Calculated properties

Compound	Space group	Case	Functional	Remark	Result	experiment
LaIn3	Pm-3m	-	AM05	-	longitudinal sound velocity 3.60 km s⁻¹; transverse acoustic velocity 2.04 km s⁻¹; TD 227 K	Debye temperature = 170 K (AuCu3 type, calorimetric, specific heat)
monoclinic Ta2Nb4C3P3	C2/c, #15	-	DFT (r2SCAN)	-	calculated E_gap 0.00 eV	-
orthorhombic La2NiSn	Pnma, #62	-	hybrid DFT (HSE06)	doubtful: it includes the strain energy of another functional's geometry	E_form -0.68 eV atom⁻¹	-
monoclinic VRh4Pt2	C2/m, #12	-	DFT (r2SCAN)	-	perceptual lightness L* 90; CIE 1976 a* coordinate 1; color parameter b* 1; C* 2	-
orthorhombic Ca4Pd3Ag	Pmm2, #25	-	DFT (r2SCAN)	-	interband imaginary permittivity ε″ at 0.5 eV 15; interband imaginary permittivity ε″ at 0.75 eV 28; interband imaginary permittivity ε″ at 1 eV 31; interband imaginary permittivity ε″ at 1.25 eV 25; interband imaginary permittivity ε″ at 1.5 eV 22; interband imaginary permittivity ε″ at 2 eV 12	-
rhombohedral ScTaV2O6	R3, #146	-	r2SCAN+U	-	valence band effective density of states Nv at room temperature 3.1e+20 per cm³; spacing between the uppermost valence band and the next one of like spin 0.04 eV; absolute energy difference between the majority- and minority-spin VBMs 0.02 eV	-
AlGe	Imm2	-	DFT (r2SCAN)	-	interband imaginary permittivity ε″ at 0.5 eV 2.3; interband imaginary permittivity ε″ at 0.75 eV 2.9; interband imaginary permittivity ε″ at 1 eV 4.3; interband imaginary permittivity ε″ at 1.25 eV 3.3; interband imaginary permittivity ε″ at 1.5 eV 4.8; interband imaginary permittivity ε″ at 2 eV 6.3	-
amorphous Al2O3	-	Ta on Al's site	hybrid DFT (HSE06)	this method failed its lab check; a learned potential made the glass	σ[ε(+2/+1)] over sites, level referenced to the VBM 0.26 eV; σ[ε(+1/0)] over sites, level referenced to the VBM 0.21 eV; σ[ε(0/-1)] over sites, level referenced to the VBM 0.53 eV; σ[ε(+1/-1)] over sites, level referenced to the VBM 0.30 eV	-
monoclinic Ru4Al13	C2/m, #12	-	DFT (r2SCAN)	-	ruthenium 4d occupation number per atom 7.7; occupied Ru 4d band centre relative to EF -2.91 eV; aluminum 3p occupation number per atom 2.0; occupied Al 3p band centre relative to EF -4.15 eV	-
Ru2ZrSi	Fm-3m	-	hybrid DFT (HSE06)	-	calculated direct band gap 1.01 eV	-
hexagonal W3MoTe2Se6	P-6m2, #187	-	r2SCAN+rVV10	-	distance between the nearest tungsten and selenium atoms 2.54 Å; distance between the nearest molybdenum and tellurium atoms 2.69 Å	-
monoclinic Sr2TiO4	P21/c, #14	hole carriers	r2SCAN+SOC	The holes are so heavy that they may hop rather than move in bands, which the calculation assumes	maximum power factor divided by relaxation time at room temperature 6.9 ×10¹⁰ W/(m K² s); maximum power factor divided by relaxation time at 600 K 8.7 ×10¹⁰ W/(m K² s); maximum power factor divided by relaxation time at 900 K 9.4 ×10¹⁰ W/(m K² s)	-
trigonal Li2BaSrSb2	P-3m1, #164	(11-20) surface, 9.7 Å slab	r2SCAN+D3(BJ)-ATM	-	calculated E_gap 1.39 eV	-
monoclinic SnBrI3	P21, #4	under 1 GPa pressure	DFT (LDA)	-	calculated minimum direct band gap 1.519 eV	-
Y6IrAs2	P-62m	-	r2SCAN+rVV10	-	magnetic moment at the Ir site 0.10 μ_B	-
wurtzite-stannite Cu2MnGeSe4	-	-	GAM	-	largest local spin magnetic moment μ_spin 4.362 μ_B	-
trigonal Fe2Co3Al	P-3m1, #164	elements: metals	DFT (r2SCAN)	-	minimum site-exchange energy of two unlike atoms 0.16 eV	-
CaLaGa3S7	P21	-	DFT (r2SCAN)	without LO-TO splitting	highest-frequency Γ mode without LO–TO splitting 430 1/cm	-
trigonal MgCdZn2Te4	P3m1, #156	(11-20) surface, 11.0 Å slab	hybrid DFT (HSE06)	-	calculated minimum direct band gap 2.698 eV	-
tetragonal TaCo2Rh	P4/mmm, #123	-	DFT (r2SCAN)	-	free-carrier plasma frequency 4.04 eV; √⟨v_F²⟩ 3.40 ×10⁵ m/s; electrical resistivity times electron MFP 12.4 ×10⁻¹⁶ Ω m²; ħω_p,min 3.84 eV; maximum Drude plasma frequency 4.14 eV; figure of merit ρλ along the optimal transport axis 11.6 ×10⁻¹⁶ Ω m²	-
tetragonal Nb6GeSb	P-4m2, #115	m/n superlattice, m = 2, n = 2	LAK	doubtful: it includes the strain energy of another functional's geometry	E_form -0.29 eV atom⁻¹	-
trigonal Sr3Ga3SbSi2O14	P321, #150	-	hybrid DFT (HSE06)	-	calculated E_gap 5.51 eV	-
trigonal AlGeO3	P-31m, #162	hole carriers	r2SCAN+SOC	-	Seebeck coefficient at 900 K and a carrier concentration of 1e+18 cm⁻³ 696 μV K⁻¹; Seebeck coefficient at 900 K and a carrier concentration of 1e+19 cm⁻³ 498 μV K⁻¹; Seebeck coefficient at 900 K and a carrier concentration of 1e+20 cm⁻³ 308 μV K⁻¹; Seebeck coefficient at 900 K and a carrier concentration of 1e+21 cm⁻³ 156 μV K⁻¹	-
amorphous Nb2O5	-	O vacancy, mean over sites	hybrid DFT (HSE06)	this method failed its lab check; a learned potential made the glass; the carrier often lies away from the defect	(+/0) charge transition level above the VBM 3.65 eV; (+/0) charge transition level below the CBM 0.66 eV	-